First-principles data

Rb4SeS [P4/mmm] | r2SCAN+rVV10 | G-modulus: 7.0 GPa | Young's modulus E: 18.5 GPa | ν: 0.32 | calculated density: 3.12 g/cm³ | bulk modulus of elasticity: 17.5 GPa | A^U: 0.11
zirconium palladium silicide (Zr3Pd2Si4) [C2/m] | r²SCAN | G-modulus: 67.0 GPa | Young's modulus E: 176 GPa | ν: 0.32 | calculated density: 6.64 g/cm³ | bulk modulus of elasticity: 158 GPa | A^U: 0.95
indium(II) sulfide (InS) [P63/mmc] | r2SCAN+rVV10 | G-modulus: 17.2 GPa | Young's modulus E: 43.7 GPa | ν: 0.27 | calculated density: 4.61 g/cm³ | bulk modulus of elasticity: 28.7 GPa | A^U: 1.4; vs measured: InS (Pnnm): density 5.18 g/cm³
Mg-V-Co-Ni compound Mg3VCoNi [F-43m] | r²SCAN | G-modulus: 60 GPa | Young's modulus E: 146 GPa
strontium aluminum arsenide (SrAl2As2) [P2/m] | r²SCAN | G-modulus: 40.1 GPa | Young's modulus E: 97.7 GPa | ν: 0.22 | calculated density: 3.92 g/cm³ | bulk modulus of elasticity: 57.5 GPa | A^U: 0.55
C12H19NO4 [P21] | r2SCAN+rVV10 | G-modulus: 6.6 GPa | Young's modulus E: 17.4 GPa | ν: 0.33 | calculated density: 1.36 g/cm³ | bulk modulus of elasticity: 16.3 GPa | A^U: 1.8
Zr-Cu-Al compound ZrCuAl2 [R-3m] | r²SCAN | G-modulus: 92.0 GPa | Young's modulus E: 223 GPa | ν: 0.21 | calculated density: 5.41 g/cm³ | bulk modulus of elasticity: 129 GPa | A^U: 0.03
ZrNi2BeBC [I4mm] | r²SCAN | G-modulus: 74 GPa | Young's modulus E: 196 GPa